DFT results

* Ruddlesden-Popper barium orthoplumbate: HSE06 hybrid DFT total spin moment per formula unit 0.00 μB
* cubic BaSnO3 [Pm-3m]: r2SCAN meta-GGA total spin moment per formula unit 0.00 μB
* LaPRh3 [P4mm]: r2SCAN meta-GGA total spin moment per formula unit 0.00 μB
* K2MnO7V2 [P-421m]: r2SCAN+U (remark: the magnetic order is undecided) total spin moment per formula unit 0.00 μB
* Ba2BiFeS5 [Pnma]: r2SCANh total spin moment per formula unit 0.00 μB
* K2Zr(BO3)2 [R-3m]: r2SCAN meta-GGA total spin moment per formula unit 0.00 μB
* Cs2KS4Ta [I-42m]: DFT (PBE) total spin moment per formula unit 0.00 μB
* Bi3Cl2NaO4 [Amm2]: HSE06+D3 total spin moment per formula unit 0.00 μB
* K3Li3As2 [R-3m]: r2SCAN meta-GGA total spin moment per formula unit 0.00 μB
* Br5CsHg2 [P21/m]: r2SCAN meta-GGA total spin moment per formula unit 0.00 μB
* LaIr3 [R-3m]: RPBE total spin moment per formula unit 0.00 μB
* AuI (aurous iodide) [I41/amd]: r2SCAN+D4 total spin moment per formula unit 0.00 μB